Computed values

According to PET-MAD, harmonic, on a structure that the potential relaxed and DFT didn't, orthorhombic Al1 Mg1 O1 P1 (Pnma, No. 62) has an upper edge divided by lower edge of the lowest-frequency gap in the phonon spectrum computed with a machine-learning force field (1 without a gap) of 1.02, an E_ZP (ML potential) of 61.4 meV/atom and a vibrational entropy at 298 K from a machine-learning potential of 80.4 J/(mol K). At the a learned potential, harmonic, on a structure that the potential relaxed and DFT didn't level, orthorhombic Al1 N1 (Pbam, No. 55) shows an upper edge divided by lower edge of the lowest-frequency gap in the phonon spectrum computed with a machine-learning force field (1 without a gap) of 1, an E_ZP (ML potential) of 99.6 meV/atom and a vibrational entropy at 298 K from a machine-learning potential of 19.6 J/(mol K). As measured, Al1 N1 (P63mc) has a standard entropy of 4.804 cal/(mol K) (single crystal, 298.15 K, low-temperature calorimetry). At the a learned potential, harmonic, on a structure that the potential relaxed and DFT didn't level, Lu2SiI2 (R-3m) shows an upper edge divided by lower edge of the lowest-frequency gap in the phonon spectrum computed with a machine-learning force field (1 without a gap) of 1.67, an E_ZP (ML potential) of 24.4 meV/atom and a vibrational entropy at 298 K from a machine-learning potential of 208.5 J/(mol K). According to a learned potential, harmonic, on a structure that the potential relaxed and DFT didn't, HfTa4WN6 (P3) has an upper edge divided by lower edge of the lowest-frequency gap in the phonon spectrum computed with a machine-learning force field (1 without a gap) of 2.13, an E_ZP (ML potential) of 73.5 meV/atom and a vibrational entropy at 298 K from a machine-learning potential of 221 J/(mol K).